Compound, Functional, Unit-cell volume (Z = 2) [Å³]
thortveitite-type Lu2Si2O7, r2SCAN+rVV10, 273.6